compound  space group  theory  remark  result
NbFe2  I4/mmm  r²SCAN+rVV10  -  cell volume V (6 atoms) 81.84 Å³; volume per atom 13.64 Å³
Cr2ZrO8  P-3m1  r²SCAN+U  -  cell volume V (Z = 1) 166.2 Å³; volume per atom 15.11 Å³
orthorhombic diphosphorus pentaselenide (P2Se5)  Fdd2  GGA-PBEsol  -  cell volume V (56 atoms) 1589 Å³
hexagonal Nb6RuAlC4  P-6m2  GGA-PBEsol  -  cell volume V 155.9 Å³; number of formula units Z 1
tetragonal Tm3Ir2Cd  P4/mmm  r²SCAN  -  cell volume V 124.9 Å³; number of formula units Z 1; volume per atom 20.82 Å³
InGaPSb  R3m  SevenNet-0 (machine-learned potential)  -  cell volume V (hexagonal axes) 677.2 Å³; number of atoms in the cell 24; volume per atom 28.22 Å³
orthorhombic Ir3Ni2Ge2Si3  Cmmm  PBE+D3(BJ)  -  cell volume V (20 atoms) 274.8 Å³; volume per atom 13.74 Å³
orthorhombic PbLaNaSeTe2  Cmcm  DFT-LDA  -  cell volume V (24 atoms) 706.1 Å³
monoclinic Sn2SiGe3  Cm  r²SCAN  -  cell volume V (12 atoms) 312.8 Å³
Y6RuGa2  P-62m  SevenNet-l3i5 (machine-learned potential)  -  cell volume V 234.4 Å³; number of formula units Z 1; volume per atom 26.05 Å³
rhombohedral ordered CdSe0.5Te0.5  R-3m  GGA-PBE  doubtful  cell volume V (hexagonal axes, 12 atoms) 311.5 Å³; volume per atom 25.96 Å³
trigonal TiSiC2  P3m1  RPBE  -  cell volume V (Z = 1) 48.19 Å³
tetragonal USbS  P4/nmm  DFT-LDA  -  cell volume V 128.3 Å³; number of formula units Z 2
orthorhombic Ti4GeN2  Cmcm  r²SCAN  -  cell volume V (28 atoms) 344.7 Å³
LiFeP  P4/nmm  r²SCAN  -  cell volume V (6 atoms) 83.88 Å³
orthorhombic CaPdSn2  Cmcm  r²SCAN  -  cell volume V (Z = 4) 371.8 Å³
orthorhombic B3O4F  Pca2_1  r²SCAN  -  cell volume V 264.3 Å³; number of atoms in the cell 32
monoclinic TlMnInI4  P2_1/m  r²SCAN+U+rVV10  -  cell volume V (Z = 2) 552.9 Å³
orthorhombic Mn2MoF7  C222_1  HSE  -  cell volume V 542.0 Å³; number of atoms in the cell 40
monoclinic Na2Fe3O6  C2/m  r²SCAN+U  -  cell volume V 252.6 Å³; number of formula units Z 2; volume per atom 11.48 Å³
rhombohedral ZnCdTe2  R3m  PET-OMat-S (machine-learned potential)  -  cell volume V (hexagonal axes) 394.7 Å³; number of formula units Z 3
A15 triniobium aluminide  Pm-3n  r²SCAN+rVV10  -  cell volume V (Z = 2) 138.4 Å³
orthorhombic FeUSe3  Cmcm  r²SCAN  -  cell volume V (20 atoms) 439.8 Å³
trigonal arsenious oxide (As2O3)  P31c  r²SCAN  doubtful: two programs disagree under PBEsol  cell volume V (20 atoms) 308.8 Å³; volume per atom 15.44 Å³